PBEsol run on intermetallic Sr2Pd2Ag in C2/c finished: unit cell volume = 470.7 Å³, number of atoms in the cell = 20
r2SCAN+rVV10 run on orthorhombic silicon disulfide in Ibam finished: unit cell volume = 292.0 Å³, number of atoms in the cell = 12
PBEsol run on Ta2Zr2Si3Ge in Pm finished: unit cell volume = 134.2 Å³, number of formula units Z = 1, volume per atom = 16.78 Å³
r2SCAN run on intermetallic BaMgZn2Ga2 in P-3m1 finished: unit cell volume (6 atoms) = 132.7 Å³
LDA run on TaSe2 in P63/mmc finished: unit cell volume = 125.2 Å³, number of formula units Z = 2
SevenNet-0 (machine-learned potential) run on Ti4HfSiN2 in P-6m2 finished: unit cell volume = 113.0 Å³, number of atoms in the cell = 8
PBE run on ordered Sn0.5Ge0.5 in I-4m2 finished: unit cell volume = 95.32 Å³, number of atoms in the cell = 4
r2SCAN run on RuNiGe2 (ruthenium nickel germanide) in P4/mmm finished: unit cell volume = 52.42 Å³, number of formula units Z = 1, volume per atom = 13.10 Å³